Calculated properties

Ba24HoSc23O60 in Pm, no. 6
functional: r2SCAN
remark: 4f moments left out
net moment: 0.00 μB per formula unit